DFT results

trigonal Be₄HgSe₂Te₂ (P3m1, #156) (temperature: 300) was studied in Boltzmann equation in r2SCAN, where its r2SCAN BTE lattice thermal conductivity at 300 K, averaged over x, y and z equals 10.99 W/mK, its κ_lat along the lowest-conductivity axis (T = 300 K, r²SCAN) equals 3.76 W/mK, its κph anisotropy (most conductive over least conductive direction) at T = 300 K in r2SCAN equals 3.9, its mode-averaged phonon linewidth normalized by frequency at 300 K with the r2SCAN meta-GGA equals 0.9 % and its off-diagonal fraction κOD/κL at 300 K (BTE, r2SCAN) equals 0.62 %.
hexagonal Pd₃Tl (P6₃/mmc, #194) (temperature: 300) was studied in Boltzmann equation in r2SCAN (remark: without scattering by electrons; metallic, and in good metals electrons carry most of the heat; the lattice part leaves out scattering by electrons, so may be too high), where its r2SCAN BTE lattice thermal conductivity at 300 K, averaged over x, y and z equals 2.24 W/mK, its lattice thermal conductivity along the least conductive direction at 300 K (BTE, r2SCAN) equals 2.03 W/mK and its ratio of κL in the most conductive direction to that in the least conductive at 300 K (Boltzmann transport, r²SCAN) equals 1.31.
Within Boltzmann equation in r2SCAN+rVV10, tetragonal BeMgSe₂ (I4̄2d, #122) (temperature: 300) is found to have a r2SCAN BTE lattice thermal conductivity at 300 K, averaged over x, y and z of 18.59 W/mK, a vdW-corrected r2SCAN phonon thermal conductivity κph in the direction of poorest heat conduction at 300 K of 17 W/mK, a ratio of κL in the most conductive direction to that in the least conductive at 300 K (Boltzmann transport, r²SCAN) of 1.14, a r2SCAN BTE mode-averaged phonon linewidth normalized by frequency at 300 K of 0.60 % and an off-diagonal fraction κOD/κL at 300 K (BTE, r2SCAN) of 1.00 %.
hexagonal CF₂Y₂ (P6₃mc, #186) (temperature: 300) was studied in Boltzmann equation in r2SCAN, where its r2SCAN BTE lattice thermal conductivity at 300 K, averaged over x, y and z equals 5.05 W/mK, its κ_lat along the lowest-conductivity axis (T = 300 K, r²SCAN) equals 1.76 W/mK, its κph anisotropy (most conductive over least conductive direction) at T = 300 K in r2SCAN equals 3.8, its mode-averaged phonon linewidth normalized by frequency at 300 K with the r2SCAN meta-GGA equals 2.2 % and its off-diagonal fraction κOD/κL at 300 K (BTE, r2SCAN) equals 8.84 %.